Simulation summary

Crystal  Symmetry  Case  Method  Remark  Result
BaYLiTe3  P21/m  -  DFT-HSE06  -  formation energy -1.70 eV atom⁻¹
K₆AgF₁₂  R3̄  -  DFT-r2SCAN  -  average Bader volume of K 19.4 Å3; average Bader volume of Ag 12.9 Å3; average Bader volume of F 17.0 Å3
ScOCl  Pmmn  at 300 K  r2SCAN+rVV10  -  lattice thermal conductivity κ_L in the a direction 14 W/m-K; phonon thermal conductivity along b 11 W/m-K; κ_L along c 1.1 W/m-K
Sr₂CuO₂Br  R3̄m  -  DFT-r2SCAN  -  frequency-pressure slope of the highest phonon mode 7.0 cm-1/GPa; Grueneisen coefficient of the highest-lying vibrational mode 0.58; minimum phonon Gruneisen parameter with a low-frequency cutoff of 50 cm-1 0.4; bulk modulus 53 GPa
CdVO₃  Pnma  u: 9.0, double counting: following, bands: pbesol, kelvin: 600  PBEsol+DMFT at 600 K with U = 9 eV  -  proportion of states on the magnetic ions at the poorer edge of the DMFT band gap, defined as 0 if the gap is absent or set by a broad band 80 %
InAlS₃  P6₁  -  r2SCAN shifted to the HSE06 gap  -  n_o(589 nm) 2.37; refractive index n in the crystallographic c direction at λ = 589 nm 2.38
NH₄Te₂  I4̄2m  -  r2SCAN+rVV10  -  L* 86; a* coordinate in CIELAB color space 0.00; colour coordinate b* 0.00; C* (CIELAB color) 0.00
PbSb₂O₆  P3̄1m  -  DFT-r2SCAN  -  theoretical density 6.85 g/cc; energy relative to competing phases -82 meV/atom; E_coh per atom 4.32 eV atom⁻¹
C₂₈H₃₂Br₂CuN₈O₂  P1̄  -  r2SCAN+rVV10  -  splitting between the top valence band and the next same-spin band 0.25 eV; ΔE to VB top of opposite spin 0.00 eV
Cs2V4O9  P42/m  at 600 K  r2SCAN+U  -  phonon frequency below which 50% of the heat is carried for a grain size of 100 nm 156 cm-1; phonon frequency below which 90% of the heat is carried for a grain size of 100 nm 575 cm-1
Ni₄Pd₄Pt  I4/mmm  -  DFT-r2SCAN  -  saturation magnetization 0.50 T; spin polarization at E_F -78 %
C10H24N2NiO6  C2  -  optB86b-vdW+U  -  largest local magnetic moment (spin contribution) 1.799 μB
SrGa₂As₂O₇  R32  V_O center, 3b lattice site, (x, y, z) = (0, 0, 0.5), growth limit where this defect forms most easily  r2SCAN with HSE06 band edges  further charges may be stable; The perfect crystal gains by a distortion that a defect or a carrier set off in another calculation, so it is probably unstable at 0 K, and these numbers are for the undistorted form  formation energy (charge +1, Fermi level at VBM) 0.36 eV; formation energy (charge 0, Fermi level at VBM) 1.11 eV
Cu₂MgTiS₄  I4̄2m  Zn_Cu center, optimal growth conditions for forming the defect  r2SCAN with HSE06 band edges  further charges may be stable  formation energy (charge +1, Fermi level at VBM) -0.36 eV; formation energy (charge 0, Fermi level at VBM) 1.27 eV
IrSi3 on amorphous HfO2  -  -  DFT-r2SCAN  a learned potential made the glass; this method failed a lab check: effective work function on HfO₂  Φ_m,eff 3.76 eV
SrCu(SO₄)₂  P1̄  -  r2SCAN+U  -  abs(C_Q) for Cu 127 MHz; highest nuclear quadrupole resonance frequency of copper 63.5 MHz; sulfur electric field gradient (V_zz) -1.13 ×10²¹ V/m²; quadrupole asymmetry parameter for sulfur 0.83; abs(C_Q) for S 1.90 MHz; highest nuclear quadrupole resonance frequency of sulfur 1.05 MHz